NaGaVO4 [P2/c, monoclinic] was studied in derived from Berry phases for the Born charges (r2SCAN+U), where its largest principal Born charge of V equals 6.99 e.